Calculated properties

| Formula | Symmetry | Case | Theory | Work function [eV] |
|---|---|---|---|---|
| tetragonal TaP (tantalum phosphide) | I4₁md, No. 109 | (001) slab, Ta termination above P | r2SCAN meta-GGA | 4.4 |